Calculated properties

## trigonal Cs₂NaTa₃O₉ (P3̄m1)
HISS+SOC results
volume of the conventional unit cell: 196.5 Å³
number of atoms in the cell: 15

## tetragonal PbTeCl₄ (I4/m)
r2SCAN+rVV10 results
volume of the conventional unit cell (12 atoms): 350.9 Å³
volume per atom: 29.24 Å³